DFT results

Sn2VI6 in C2/m by r²SCAN+U+rVV10 -> distance to the convex hull 20 meV atom⁻¹, ρ 5.04 g/cm³, formation enthalpy with spin-orbit coupling -0.567 eV atom⁻¹
InSe3 in P1 by r²SCAN+rVV10 -> distance to the convex hull 63 meV atom⁻¹, E_coh 3.05 eV atom⁻¹, ρ 5.05 g/cm³
ZrVO2Cl2 in Pmm2 by r²SCAN+U+rVV10 -> distance to the convex hull 182 meV atom⁻¹, ρ 3.73 g/cm³
GaSeF in Pnnm by r²SCAN+rVV10 -> distance to the convex hull 99 meV atom⁻¹, E_coh 3.80 eV atom⁻¹, ρ 4.85 g/cm³
C10H10N4O6Zn in P21/c by r²SCAN+rVV10 -> distance to the convex hull 236 meV atom⁻¹, E_coh 4.90 eV atom⁻¹, ρ 2.08 g/cm³
K3Sb (potassium antimonide) in P63/mmc by r²SCAN+rVV10 -> distance to the convex hull 0.0 meV atom⁻¹, E_coh 1.94 eV atom⁻¹, ρ 2.36 g/cm³, formation enthalpy with spin-orbit coupling -0.552 eV atom⁻¹; vs expt.: density 2.35 g/cm³ (hexagonal, calculated density), formation enthalpy -188 kJ/mol, or -0.487 eV/atom (hexagonal DO18, 298 K)
C6H6BBrO2 in P-1 by r²SCAN+rVV10 -> distance to the convex hull 187 meV atom⁻¹, E_coh 5.05 eV atom⁻¹, ρ 1.93 g/cm³
C14H9ClN2O2 in P21 by r²SCAN+rVV10 -> distance to the convex hull 320 meV atom⁻¹, E_coh 5.29 eV atom⁻¹, ρ 1.58 g/cm³
TlBa2O3Br in P4/nmm by DFT (r2SCAN) -> distance to the convex hull 17 meV atom⁻¹, E_coh 4.41 eV atom⁻¹, ρ 6.80 g/cm³, formation enthalpy with spin-orbit coupling -2.110 eV atom⁻¹
Ba2CuWO6 in I4/mmm by DFT (r2SCAN) -> distance to the convex hull 12 meV atom⁻¹, E_coh 5.80 eV atom⁻¹, ρ 7.61 g/cm³, formation enthalpy with spin-orbit coupling -2.498 eV atom⁻¹
Ca2PtO4 in Cmmm by DFT (r2SCAN) -> distance to the convex hull 6 meV atom⁻¹, E_coh 5.24 eV atom⁻¹, ρ 5.58 g/cm³, formation enthalpy with spin-orbit coupling -2.219 eV atom⁻¹
Ca2Ti3O8 in P63mc by DFT (r2SCAN) -> distance to the convex hull 116 meV atom⁻¹, E_coh 6.46 eV atom⁻¹, ρ 3.53 g/cm³